- La2NiRh3Ge4 (space group P-4m2): r²SCAN electronic DOS at the Fermi energy 0.60 per eV per atom
- orthorhombic HoMnCu4P3 (space group Pnma): r²SCAN electronic DOS at the Fermi energy 0.047 per eV per atom
- rhombohedral Y8Sb3PTe4 (space group R-3m): r2SCAN+rVV10 electronic DOS at the Fermi energy 0.44 per eV per atom
- tetragonal SrNi2Ge2 (space group I4/mmm): r²SCAN electronic DOS at the Fermi energy 0.59 per eV per atom
- Fe5CoGe6 (space group P2/m): r²SCAN electronic DOS at the Fermi energy 0.46 per eV per atom
- TaW3 (space group Immm): r²SCAN electronic DOS at the Fermi energy 0.34 per eV per atom
- tetragonal CrPd6Te2 (space group I4mm): r²SCAN electronic DOS at the Fermi energy 0.77 per eV per atom
- monoclinic CaY5 (space group Cm): r²SCAN electronic DOS at the Fermi energy 0.86 per eV per atom
- monoclinic Pd2ZrTe3 (space group P21/m): r2SCAN+rVV10 electronic DOS at the Fermi energy 0.65 per eV per atom
- La3PdCu2In3 (space group P-62m): r²SCAN electronic DOS at the Fermi energy 0.59 per eV per atom
- YRhPt (space group Imma): r²SCAN electronic DOS at the Fermi energy 0.77 per eV per atom
- Zr5Ru6Sn (space group Immm): r²SCAN electronic DOS at the Fermi energy 0.14 per eV per atom
- orthorhombic Sc3Ni (space group Pnma): r²SCAN electronic DOS at the Fermi energy 1.08 per eV per atom
- tetragonal SrYRh2 (space group P4/mmm): r²SCAN electronic DOS at the Fermi energy 0.41 per eV per atom
- hexagonal Ti2Pd2InGa (space group P-6m2): r²SCAN electronic DOS at the Fermi energy 0.56 per eV per atom
- orthorhombic Y2In3 (space group Fdd2): r²SCAN electronic DOS at the Fermi energy 0.67 per eV per atom
- trigonal Nb3Te2Se4 (space group P3m1): r2SCAN+rVV10 electronic DOS at the Fermi energy 0.45 per eV per atom
- tetragonal CaPdCuAs2 (space group I-4m2): r²SCAN electronic DOS at the Fermi energy 0.24 per eV per atom
- orthorhombic Ti4Sn2N (space group Pbam): r²SCAN electronic DOS at the Fermi energy 0.84 per eV per atom
- tetragonal Ni5SbSe2 (space group I4/mmm): r2SCAN+rVV10 electronic DOS at the Fermi energy 0.66 per eV per atom
- trigonal Rh7Ir2 (space group P-31m): r²SCAN electronic DOS at the Fermi energy 1.09 per eV per atom
- tetragonal U3Fe2C5 (space group I4/mmm): r²SCAN electronic DOS at the Fermi energy 0.90 per eV per atom
- NbMnPt6 (space group P4/mmm): r²SCAN electronic DOS at the Fermi energy 0.48 per eV per atom
- hexagonal ScAg2In (space group P63/mmc): r²SCAN electronic DOS at the Fermi energy 0.60 per eV per atom
- cubic ScZrRuRh (space group F-43m): r²SCAN electronic DOS at the Fermi energy 0.33 per eV per atom
- V6Ge5 (space group Ibam): r²SCAN electronic DOS at the Fermi energy 0.53 per eV per atom
- tetragonal HoRh2Si2 (space group I4/mmm): r²SCAN electronic DOS at the Fermi energy 0.42 per eV per atom
- hexagonal YNiAs (space group P-6m2): r²SCAN electronic DOS at the Fermi energy 0.48 per eV per atom
- hexagonal Sc5Sb (space group P-62m): r²SCAN electronic DOS at the Fermi energy 0.77 per eV per atom
- rhombohedral Sr2P (space group R-3m): r2SCAN+rVV10 electronic DOS at the Fermi energy 0.30 per eV per atom
- CrZr3Se8 (space group R-3m): r2SCAN+rVV10 electronic DOS at the Fermi energy 0.37 per eV per atom
- orthorhombic ZrAgZn2 (space group Cmcm): r²SCAN electronic DOS at the Fermi energy 0.61 per eV per atom